Simulation summary

CdSiN2 (Pna2_1) by G0W0 from r2SCAN → theoretical G₀W₀ quasiparticle band gap 3.09 eV